Calculated properties

* EuRh3Ge7 (space group R-3c): DFT-r2SCAN main component V_zz of the EFG tensor at Eu 2.89 ×10²¹ V/m², η of the EFG at Eu 0.00, modulus of the europium nuclear quadrupole coupling e²Qq/h 63.1 MHz, frequency of the uppermost Eu NQR line 18.9 MHz, main component V_zz of the EFG tensor at Rh -4.06 ×10²¹ V/m², η of the EFG at Rh 0.64
* MgZrSc5Sn (space group Amm2): DFT-PBEsol N(E) within ~0.4 eV of E_F 1.358 states/eV per atom, polycrystalline shear modulus in the Voigt-Reuss-Hill approximation 37.97 GPa, E_VRH 95.85 GPa, maximum zone-centre phonon frequency ω_max of the modelled cell 251.1 1/cm, alloy formation enthalpy from the P-6m2 parent compounds MgZr6Sn and MgSc6Sn 13.88 meV per atom, Poisson's ratio (Voigt–Reuss–Hill average) 0.262
* P4/mmm MnPt(101) on Fm-3m DyH2(111): r2SCAN+rVV10 interface separation energy 2.32 J m⁻², closest atomic contact across the interface 1.98 Å, contact potential difference V_CPD 1.99 eV
* SrY2Mg (space group P4mm): DFT-r2SCAN Sr 4d contribution to N(E_F) in states per eV per Sr atom 0.97, Y 4d contribution to N(E_F) in states per eV per Y atom 0.92
* orthorhombic Zr3N4(100) on top of monoclinic TiS3(101): r2SCAN+rVV10 with HSE06 band edges VBO (Zr3N4 relative to TiS3) -1.17 eV, CBO (Zr3N4 relative to TiS3) -0.31 eV
* GdBiV2O8 (space group I-4m2): DFT-r2SCAN ⟨μ_spin(Gd)⟩ including induced moments 7 μB
* spinel CdRh2O4: DFT-r2SCAN electron effective mass m_n* (density of states) 1.9 m₀, effective density of states at the conduction band edge at 300 K 6.5e+19 cm^-3, energy separation to the next conduction band 0.00 eV, m_h* 3.4 m₀, density-of-states mass m_d* for holes 10 m₀, valence-band effective DOS at 300 K 8.5e+20 cm^-3
* CaPH (space group P21/m): r2SCAN shifted to the HSE06 gap 589 nm refractive index along an indicatrix axis inclined at 41° to a 2.73, index of refraction along b at a wavelength of 589 nm 2.82, refractive index (589 nm, 34° from c) 2.84
* Mo2P3 (space group C2/m): DFT-r2SCAN worst-axis ρ_0λ 50.9 ×10⁻¹⁶ Ω m²
* C10H13ClN2O4S (space group C2/m): r2SCAN+rVV10 number of electrons in occupied 2p states per N atom 3.7, barycentre of the filled part of the N 2p band referenced to the valence band edge E_v -4.79 eV, number of electrons in occupied 3p states per S atom 1.5, barycentre of the filled part of the S 3p band referenced to the valence band edge E_v -7.81 eV, number of electrons in occupied 3p states per Cl atom 5.1, barycentre of the filled part of the Cl 3p band referenced to the valence band edge E_v -3.27 eV
* CdZn4Te4Se (space group Imm2): r2SCAN and r2SCAN+rVV10 (remark: signs depend on the cell's orientation) ionic contribution to the Pockels coefficient r51 0.22 pm/V, ionic contribution to the Pockels coefficient r13 0.21 pm/V, ionic contribution to the Pockels coefficient r42 -0.33 pm/V, ionic contribution to the Pockels coefficient r23 -0.20 pm/V, ionic contribution to the Pockels coefficient r33 0.02 pm/V
* AuCu2GaTe4 (space group I-42m), substitutional Zn impurity at the Ga site, on 1 of 4 sublattice sites: r2SCAN+SOC N(E) within ~0.4 eV of E_F 0.538 states/eV per atom